Computed values

When Mn2GeO4 (space group Pbam) is calculated with r2SCAN+U, the unit cell volume (Z = 2) is 144.5 Å³ and the volume per atom is 10.32 Å³.
When tetragonal Zn8Rh4Sc (space group #139) is calculated with r2SCAN meta-GGA, the cell volume V (Z = 2) is 391.3 Å³.
We ran r2SCAN+rVV10 on tetragonal Th2O3Se (space group #129) and found that its cell volume is 201.1 Å³ and its number of formula units Z is 2.
We ran r2SCAN meta-GGA on tetragonal Tl2Cu2CaBa2O8 (space group #139) and found that its unit-cell volume is 443.7 Å³, its number of formula units Z is 2 and its volume per atom is 14.79 Å³.